Simulation summary

r2SCAN + SOC run on CrRh5Zn2 (space group I4/mmm, No. 139) finished: μ₀M_spin = 0.20 T
r2SCAN+rVV10 run on AcTe2Se bilayer (remark: this method failed a lab check: work of separation) finished: work of adhesion = 0.353 J m-2